Simulation summary

With r²SCAN+U, we obtain for Ni₂VO₇P [Cm] an elastic constant (C44) of 86.1 GPa, an elastic constant (C55) of 64.5 GPa, an elastic constant (C66) of 48.1 GPa, an elastic constant (C15) of 7.1 GPa, an elastic constant (C25) of 18.1 GPa and an elastic constant (C35) of 5.3 GPa.
Calculations on the barium iridium germanide BaIrGe [P4/nmm] with r²SCAN+rVV10 yield an elastic constant (C11) of 121 GPa, an elastic constant (C12) of 31.9 GPa, an elastic constant (C13) of 14.9 GPa, an elastic constant (C33) of 25.9 GPa, an elastic constant (C44) of 9.6 GPa and an elastic constant (C66) of 61.4 GPa.
With r2SCAN meta-GGA, we obtain for intermetallic Y₂Ir₂In [Immm] an elastic constant (C44) of 24.9 GPa, an elastic constant (C55) of 43.1 GPa and an elastic constant (C66) of 33.3 GPa.
Calculations on the strontium niobium oxide Sr₄Nb₂O₉ [P1̄] with r2SCAN meta-GGA yield an elastic constant (C45) of 7.8 GPa, an elastic constant (C46) of 0.1 GPa and an elastic constant (C56) of 2.4 GPa.
Calculations on the yttrium silicide YSi₂ [C2/m] with r2SCAN meta-GGA yield an elastic constant (C46) of 2.7 GPa.
With r2SCAN meta-GGA, we obtain for KMnSe₂O₈ [P1̄] an elastic constant (C11) of 87.7 GPa, an elastic constant (C12) of 29.2 GPa, an elastic constant (C13) of 15.4 GPa, an elastic constant (C22) of 87.4 GPa, an elastic constant (C23) of 19.7 GPa and an elastic constant (C33) of 41.7 GPa.
With r2SCAN meta-GGA, we obtain for Nb2CoGe [P21/m] an elastic constant (C46) of 19.9 GPa.
Calculations on the yttrium copper tin sulfide YCuSnS₃ [Ama2] with r2SCAN meta-GGA yield an elastic constant (C44) of 28.2 GPa, an elastic constant (C55) of 28.4 GPa and an elastic constant (C66) of 10.0 GPa.
Calculations on CdC₁₂N₂H₁₀Br₂ [P1̄] with r²SCAN+rVV10 yield an elastic constant (C44) of 31.5 GPa, an elastic constant (C55) of 6.9 GPa, an elastic constant (C66) of 5.9 GPa, an elastic constant (C14) of 0.0 GPa, an elastic constant (C15) of -0.3 GPa and an elastic constant (C16) of 1.1 GPa.
Calculations on the scandium iron germanide Sc₂Fe₃Ge [P6₃/mmc] with r2SCAN meta-GGA yield an elastic constant (C11) of 246 GPa, an elastic constant (C12) of 71.0 GPa, an elastic constant (C13) of 50.3 GPa, an elastic constant (C33) of 251 GPa and an elastic constant (C44) of 72.4 GPa.
With r2SCAN meta-GGA, we obtain for intermetallic Ba₂HgSn [Fm3̄m] an elastic constant (C11) of 51.0 GPa, an elastic constant (C12) of 16.3 GPa and an elastic constant (C44) of 19.9 GPa.
Calculations on the bismuth copper fluoride BiCuF₆ [R3̄] with r2SCAN meta-GGA yield an elastic constant (C11) of 37.9 GPa, an elastic constant (C12) of -9.2 GPa, an elastic constant (C13) of 17.4 GPa, an elastic constant (C33) of 65.5 GPa, an elastic constant (C44) of 38.2 GPa and an elastic constant (C14) of -17.1 GPa.
Calculations on PtCuAsS₂ [Cmc2₁] with r2SCAN meta-GGA yield an elastic constant (C44) of 37.9 GPa, an elastic constant (C55) of 49.1 GPa and an elastic constant (C66) of 55.2 GPa.
Calculations on intermetallic V₂MnFe [P4/mmm] with r2SCAN meta-GGA yield an elastic constant (C11) of 236 GPa, an elastic constant (C12) of 46.8 GPa, an elastic constant (C13) of 49.1 GPa, an elastic constant (C33) of 237 GPa, an elastic constant (C44) of 96.9 GPa and an elastic constant (C66) of 98.0 GPa.
Calculations on ordered GeSe₀.₅S₁.₅ [Cm] with r²SCAN+rVV10 yield an elastic constant (C44) of 1.8 GPa, an elastic constant (C55) of 3.8 GPa, an elastic constant (C66) of 2.4 GPa, an elastic constant (C15) of -3.9 GPa, an elastic constant (C25) of 2.9 GPa and an elastic constant (C35) of 4.0 GPa.
With r2SCAN meta-GGA, we obtain for the lanthanum rhodium antimonide LaRh₆Sb₄ [P6̄m2] an elastic constant (C11) of 229 GPa, an elastic constant (C12) of 134 GPa, an elastic constant (C13) of 127 GPa, an elastic constant (C33) of 230 GPa and an elastic constant (C44) of 52.6 GPa.
With r2SCAN meta-GGA, we obtain for intermetallic La₂NiRhZn₄ [Amm2] an elastic constant (C11) of 99.8 GPa, an elastic constant (C12) of 95.3 GPa, an elastic constant (C13) of 51.8 GPa, an elastic constant (C22) of 120 GPa, an elastic constant (C23) of 54.9 GPa and an elastic constant (C33) of 110 GPa.
Calculations on intermetallic ZrTi₂Pd [P4/mmm] with r2SCAN meta-GGA yield an elastic constant (C11) of 207 GPa, an elastic constant (C12) of 85.1 GPa, an elastic constant (C13) of 101 GPa, an elastic constant (C33) of 151 GPa, an elastic constant (C44) of 76.0 GPa and an elastic constant (C66) of 48.3 GPa.
With r2SCAN meta-GGA, we obtain for the barium gold silicide BaAuSi₃ [I4mm] an elastic constant (C11) of 146 GPa, an elastic constant (C12) of 56.9 GPa, an elastic constant (C13) of 46.4 GPa, an elastic constant (C33) of 135 GPa, an elastic constant (C44) of 65.8 GPa and an elastic constant (C66) of 50.2 GPa.
With r2SCAN meta-GGA, we obtain for ZnCsBP₂O₈ [P1̄] an elastic constant (C24) of 3.6 GPa, an elastic constant (C25) of -2.2 GPa, an elastic constant (C26) of 5.6 GPa, an elastic constant (C34) of -12.5 GPa, an elastic constant (C35) of 7.5 GPa and an elastic constant (C36) of -6.6 GPa.
With r2SCAN meta-GGA, we obtain for intermetallic V₆CoPd [Pm3̄] an elastic constant (C11) of 395 GPa, an elastic constant (C12) of 119 GPa and an elastic constant (C44) of 81.4 GPa.
With r²SCAN+U, we obtain for the tin vanadium fluoride SnVF₄ [C2/c] an elastic constant (C46) of -6.6 GPa.
Calculations on intermetallic Ti₄Pd [I4/mmm] with r2SCAN meta-GGA yield an elastic constant (C11) of 166 GPa, an elastic constant (C12) of 109 GPa, an elastic constant (C13) of 106 GPa, an elastic constant (C33) of 164 GPa, an elastic constant (C44) of 62.2 GPa and an elastic constant (C66) of 45.0 GPa.
With r2SCAN meta-GGA, we obtain for intermetallic Sr₂Mg₃Cu₂ [C2/m] an elastic constant (C44) of 34.7 GPa, an elastic constant (C55) of 16.6 GPa, an elastic constant (C66) of 22.7 GPa, an elastic constant (C15) of 0.2 GPa, an elastic constant (C25) of 0.8 GPa and an elastic constant (C35) of 1.6 GPa.